{"compound": "InSeO3F", "space_group": "P21/m", "method": "r2SCAN meta-GGA", "effective mass of electrons [m0]": 0.58}
{"compound": "Ca5Pb9MnSi9O33", "space_group": "No. 174", "method": "r2SCAN+U", "effective mass of electrons [m0]": 18.00}
{"compound": "BaSrCdB2O6", "space_group": "No. 8", "method": "r2SCAN meta-GGA", "effective mass of electrons [m0]": 0.46}
{"compound": "TlBaPb2Cl8", "space_group": "No. 47", "method": "r2SCAN+rVV10", "effective mass of electrons [m0]": 5.30}
{"compound": "TlF4", "space_group": "C2/m", "method": "r2SCAN+rVV10", "effective mass of electrons [m0]": 0.74}
{"compound": "C23H45N3O3", "space_group": "No. 1", "method": "r2SCAN+rVV10", "effective mass of electrons [m0]": 3.20}
{"compound": "LiPu(HF2)2F2", "space_group": "No. 14", "method": "r2SCAN meta-GGA", "effective mass of electrons [m0]": 41.00}
{"compound": "CaHgF6", "space_group": "No. 148", "method": "r2SCAN meta-GGA", "effective mass of electrons [m0]": 4.70}
{"compound": "(C4H6O2N2)(C2H2O4)·2H2O", "space_group": "No. 2", "method": "r2SCAN+rVV10", "effective mass of electrons [m0]": 15.00}
{"compound": "C12H14Cl4N4O2Pt", "space_group": "No. 2", "method": "r2SCAN+rVV10", "effective mass of electrons [m0]": 4.40}
{"compound": "AuInS2", "space_group": "No. 121", "method": "r2SCAN+rVV10", "effective mass of electrons [m0]": 0.75}
{"compound": "C2N2Te2", "space_group": "No. 19", "system": "at 2 GPa", "method": "r2SCAN+D3(BJ)", "effective mass of electrons [m0]": 1.44}
{"compound": "Co3Ta4Se12", "space_group": "No. 2", "method": "r2SCAN+rVV10", "effective mass of electrons [m0]": 0.46}
{"compound": "K2TeCl4I2", "space_group": "No. 87", "method": "LAK", "effective mass of electrons [m0]": 0.65}
{"compound": "Rb3AcV2O8", "space_group": "P-3m1", "method": "r2SCAN meta-GGA", "effective mass of electrons [m0]": 1.90}
{"compound": "KAuF6", "space_group": "R-3", "method": "BEEF-vdW", "remark": "doubtful", "effective mass of electrons [m0]": 5.04}
{"compound": "Ga2In2TeS3Se2", "space_group": "No. 1", "method": "rev-vdW-DF2", "effective mass of electrons [m0]": 0.16}
{"compound": "Ag2AlFeCl6I2", "space_group": "No. 1", "system": "(1,1) superlattice", "method": "r2SCAN meta-GGA", "remark": "doubtful", "effective mass of electrons [m0]": 4.68}
{"compound": "rock-salt sodium fluoride", "method": "r2SCAN meta-GGA", "effective mass of electrons [m0]": 0.57}
{"compound": "C10H10F6IN2P", "space_group": "No. 12", "system": "-1.5% equibiaxial strain in (100), other strain components zero", "method": "r2SCAN+D3(BJ)", "remark": "doubtful", "effective mass of electrons [m0]": 2.31}
{"compound": "ZnP4O11", "space_group": "P-1", "method": "r2SCAN meta-GGA", "effective mass of electrons [m0]": 0.53}
{"compound": "RbNaSc2Cl8", "space_group": "R-3", "method": "r2SCAN+rVV10", "effective mass of electrons [m0]": 20.00}
{"compound": "Rb2HfSi3O9", "space_group": "P63/m", "method": "r2SCAN meta-GGA", "effective mass of electrons [m0]": 0.46}
{"compound": "Ba2Ni(BO3)2", "space_group": "No. 12", "method": "r2SCAN+U", "effective mass of electrons [m0]": 4.40}
{"compound": "C18H22N4O8", "space_group": "P-1", "method": "r2SCAN+rVV10", "effective mass of electrons [m0]": 4.60}
{"compound": "NaGe", "space_group": "C2/c", "method": "r2SCAN meta-GGA", "effective mass of electrons [m0]": 0.27}
{"compound": "PbH3Br", "space_group": "Cmc21", "system": "at 2.5 GPa", "method": "r2SCAN-L", "effective mass of electrons [m0]": 0.33}
{"compound": "Be2CdZnS4", "space_group": "No. 156", "method": "HSE06 hybrid DFT", "effective mass of electrons [m0]": 0.33}
{"compound": "FrCuPaSe3", "space_group": "Cmcm", "method": "r2SCAN+rVV10", "effective mass of electrons [m0]": 7.00}
{"compound": "SbNO", "space_group": "No. 24", "method": "MS2", "effective mass of electrons [m0]": 0.47}
{"compound": "Rb4CuAgAs2", "space_group": "C2/m", "method": "r2SCAN+rVV10", "effective mass of electrons [m0]": 0.43}
{"compound": "Bi2O(PO4)", "space_group": "C2/c", "method": "r2SCAN meta-GGA", "effective mass of electrons [m0]": 1.20}